DFT results

Crystal	Space group	Method	Result
SrLaLiSSe2	Cmcm	r2SCAN+D3(BJ)-ATM	conventional cell volume (24 atoms) 616.5 Å³
Cd$_{3}$MgZn$_{2}$S$_{4}$Se$_{2}$	P3m1	PBEsol	conventional cell volume (Z = 1) 284.2 Å³
CuGaC$_{4}$N$_{4}$	P$\bar{4}$3m	r2SCAN	conventional cell volume (Z = 1) 196.2 Å³
Ir$_{7}$Rh$_{2}$	P$\bar{3}$1m	r2SCAN	conventional cell volume (Z = 1) 126.8 Å³